Computed values

We ran r2SCAN on Pb4SnSTe4 (R-3m) and found that its unit-cell volume (hexagonal axes, 30 atoms) is 977.1 Å³. When Cd2TeSO8 (P-4m2) is calculated with SevenNet-l3i5 (machine-learned potential), the cell volume V (Z = 1) is 339.0 Å³. We ran vdW-DF-cx on TiZrNi2 (Amm2) and found that its unit-cell volume is 119.0 Å³ and its number of formula units Z is 2. When AgZn3GaS5 (P1) is calculated with r2SCAN, the unit-cell volume is 407.2 Å³ and the number of atoms in the cell is 20. When InAl2As2Sb (Imm2) is calculated with PBEsol, the volume of the conventional unit cell (12 atoms) is 317.3 Å³ and the volume per atom is 26.44 Å³. We ran r2SCAN+rVV10 on Bi2MnHfS6 (Pmn21) and found that its volume of the conventional unit cell is 457.2 Å³ and its number of atoms in the cell is 20. When TaNiPt2 (Pmmn) is calculated with r2SCAN, the cell volume is 115.8 Å³ and the number of formula units Z is 2. We ran r2SCAN on LuNiAl4 (Cmcm) and found that its volume of the unit cell (24 atoms) is 396.2 Å³. When AlGaN2 (P-4m2) is calculated with r2SCAN+D3(BJ), the volume of the conventional unit cell is 86.36 Å³, the number of formula units Z is 2 and the volume per atom is 10.79 Å³. When AuGeTeO6 (C2) is calculated with r2SCAN, the unit-cell volume is 220.7 Å³ and the number of formula units Z is 2. We ran r2SCAN on SrAg3Ge2 (C2/m) and found that its volume of the conventional unit cell is 509.0 Å³, its number of atoms in the cell is 24 and its volume per atom is 21.21 Å³. When InSb2Te (P-1) is calculated with PBEsol, the cell volume V is 235.4 Å³, the number of formula units Z is 2 and the volume per atom is 29.43 Å³. We ran optB88-vdW on Mo2SSe3 (P3m1) and found that its volume of the conventional unit cell is 124.7 Å³ and its number of formula units Z is 1. When Al3PAsSb (Cm) is calculated with SOGGA, the cell volume V is 572.7 Å³ and the number of atoms in the cell is 24. When Ac4AuO7 (C2/m) is calculated with r2SCAN, the unit-cell volume (24 atoms) is 417.8 Å³. When ScCu2Al3 (P6/mmm) is calculated with PBEsol, the volume of the conventional unit cell is 92.91 Å³, the number of formula units Z is 1 and the volume per atom is 15.48 Å³. We ran GFN1-xTB (tight binding) on GeSi9 (I-4) and found that its conventional cell volume (20 atoms) is 444.5 Å³. We ran PBE on γ-SnF2 (P41212) and found that its cell volume V is 236.5 Å³, its number of atoms in the cell is 12 and its volume per atom is 19.71 Å³. When potassium isocyanate (R3m) is calculated with r2SCAN, the unit cell volume (hexagonal axes, Z = 3) is 237.4 Å³. When RuCoNi2Si8 (P2/m) is calculated with PBE, the cell volume V is 164.0 Å³, the number of formula units Z is 1 and the volume per atom is 13.67 Å³. When CoPdAg2In (P3m1) is calculated with r2SCAN, the conventional cell volume (Z = 1) is 91.13 Å³ and the volume per atom is 18.23 Å³. We ran LAK on CdHgSeTe (R3m) and found that its unit cell volume (hexagonal axes) is 823.7 Å³ and its number of formula units Z is 6. We ran PET-OMAD-S (machine-learned potential) on HfZr5N5 (C2/m) and found that its cell volume V (Z = 2) is 281.4 Å³. When Sr2GdIrO6 (R-3) is calculated with PBE+U, the conventional cell volume (hexagonal axes, 30 atoms) is 433.2 Å³ and the volume per atom is 14.44 Å³.